Calculations on the complex formed by a strontium substitutional on hafnium and an aluminum substitutional on hafnium in hafnium oxide (HfO2) in Pca21 with PBE0 yield a metastable double donor level (2+/+) above Ev of 0.80 eV.